{"formula": "body-centered cubic tantalum metal", "xc": "AM05", "mean density of states in a window of roughly ±0.2 eV centred on EF [states/eV per atom]": 1.295, "average Fermi velocity [10⁵ m/s]": 6.145, "orientationally averaged unscreened plasma frequency [eV]": 9.103, "⟨ρλ⟩ (orientational average) [10⁻¹⁶ Ω m²]": 4.133, "observed": "plasma energy 6.2 eV"}
{"formula": "Ba2LuCuO4", "sg": "P4/mmm", "xc": "r2SCAN", "crystallographic density Dx [g/cc]": 6.49, "energy relative to the most stable decomposition products [meV per atom]": -3, "cohesive energy (E_coh) [eV per atom]": 5.70}
{"formula": "fcc lanthanum trihydride", "xc": "r2SCAN", "average volume per atom [Å^3/atom]": 11}
{"formula": "rubidium thiocyanate", "sg": "Pbcm", "xc": "r2SCAN", "formation enthalpy [eV per atom]": -0.5, "observed": "formation enthalpy -54 kcal/mol (298 K)"}
{"formula": "indium(III) phosphide", "case": "uniaxial strain ∥ [001]: +1.5%", "xc": "GW (G0W0 from PBE)", "calculated bandgap [eV]": 1.2, "observed": "unstrained InP (F-43m): band gap 1.35 eV (300 K)"}
{"formula": "Li2Al3O5", "sg": "P-3m1", "xc": "r2SCAN", "crystallographic density Dx [g/cc]": 3.45, "energy relative to the most stable decomposition products [meV per atom]": 29, "cohesive energy (E_coh) [eV per atom]": 5.72, "N(EF) [per eV per atom]": 0.00}
{"formula": "Li2Mg2HgCd5", "sg": "Amm2", "xc": "r2SCAN", "formation enthalpy [eV per atom]": -0.2}
{"formula": "CdHg3Se4", "sg": "P-42m", "case": "neutral Cd vacancy, under -0.5% of biaxial strain in the (001) plane, 32-atom cell, from the pure elements", "xc": "AM05", "remark": "doubtful: it includes the strain energy of another functional's geometry", "formation energy E_f [eV]": 2.6}
{"formula": "dicalcium nitride", "sg": "R-3m", "xc": "r²SCAN+rVV10", "formation enthalpy [eV per atom]": -0.9}
{"formula": "BaLu4In5", "sg": "P4/mmm", "xc": "PBE", "crystallographic density Dx [g/cc]": 8.49, "energy relative to the most stable decomposition products [meV per atom]": 29, "cohesive energy (E_coh) [eV per atom]": 3.40, "N(EF) [per eV per atom]": 0.64}
{"formula": "Mo2N", "sg": "P42/mnm", "xc": "PBE", "mean density of states in a window of roughly ±0.2 eV centred on EF [states/eV per atom]": 0.721}
{"formula": "Li3Sc6Pd5Si4", "sg": "P-62m", "xc": "the learned potential PET-MAD, at its own relaxed structure and not DFT's", "equilibrium volume predicted by a machine-learned interatomic potential [Å^3/atom]": 16.77, "MLFF formation energy at the MLFF-optimized geometry [eV per atom]": -0.747, "MLIP hull distance at the MLIP-optimized geometry [meV per atom]": 85}
{"formula": "K2Cd2O3", "sg": "P2_1/c", "case": "N-on-O substitution", "xc": "the study of a defect (r²SCAN, against HSE06's band edges)", "E_form (mid-gap Fermi level, growth conditions favoring the defect) [eV]": 2.97, "classical capture barrier [eV]": 0.57}
{"formula": "molybdenum(VI) tetrachloride oxide", "sg": "P-1", "xc": "r²SCAN+D4", "crystallographic density Dx [g/cc]": 2.91, "energy relative to the most stable decomposition products [meV per atom]": -26}
{"formula": "Hf6Hg4C5", "sg": "R-3m", "xc": "r2SCAN", "crystallographic density Dx [g/cc]": 13.46, "energy relative to the most stable decomposition products [meV per atom]": 15, "cohesive energy (E_coh) [eV per atom]": 5.97, "N(EF) [per eV per atom]": 0.27}
{"formula": "TaVMoC2", "sg": "R3m", "xc": "PBEsol", "basal-plane ρλ [10⁻¹⁶ Ω m²]": 8.546, "(ρλ)_c [10⁻¹⁶ Ω m²]": 6.983, "νH": 0.281, "longitudinal wave speed cL in a polycrystal [km s⁻¹]": 6.798, "transverse sound velocity vt of the polycrystalline aggregate [km s⁻¹]": 3.751, "Debye temperature from elastic constants [K]": 555.5}
{"formula": "tetragonal BiCoO3", "sg": "P4mm", "case": "transition: Néel", "xc": "r²SCAN+U fit to orders, Monte Carlo", "T_N from exchange constants fitted to spin-configuration energies [K]": 354, "observed": "Néel temperature 470 K (C-type)"}
{"formula": "BiCu2TeBr3", "sg": "P3m1", "xc": "HSEsol", "average volume per atom [Å^3/atom]": 28}
{"formula": "Sn3Sb2", "sg": "P-3m1", "xc": "PBEsol", "mean density of states in a window of roughly ±0.2 eV centred on EF [states/eV per atom]": 0.484}
{"formula": "KCuHg(CN)3", "sg": "C2/m", "xc": "r²SCAN+rVV10", "net magnetization [μ_B/atom]": 0.0}
{"formula": "IrCu", "sg": "P-6m2", "xc": "PET-OMAD-S (machine-learned potential)", "formation enthalpy [eV per atom]": 0.1}
{"formula": "LaAgSb2", "sg": "P4/nmm", "xc": "PBEsol", "formation enthalpy [eV per atom]": -0.8}
{"formula": "CeTa3O9", "sg": "Ima2", "xc": "r2SCAN", "largest site-resolved magnetic moment [μB]": 0.91, "μ_0M_s [T]": 0.00, "E(lowest non-FM order) − E(FM) [meV per magnetic atom]": -3.6}
{"formula": "SrAl2As2", "sg": "R-3m", "case": "temperature: 300, grain: 50", "xc": "Boltzmann equation in r²SCAN", "average lattice thermal conductivity at 300 K from the Boltzmann transport equation with r2SCAN [W/mK]": 11.29, "smallest principal value of the lattice thermal conductivity tensor at 300 K from the Boltzmann transport equation with r²SCAN [W/mK]": 9.71, "highest-to-lowest directional ratio of lattice thermal conductivity κl at 300 K obtained by solving the BTE with r2SCAN force constants": 1.24, "average phonon linewidth-to-frequency ratio at 300 K from the Boltzmann transport equation with r2SCAN [%]": 0.8, "r2SCAN BTE coherent share of κ_lat at 300 K [%]": 1, "r2SCAN κph at 300 K for a crystallite size of 50 nm [W/mK]": 6.0}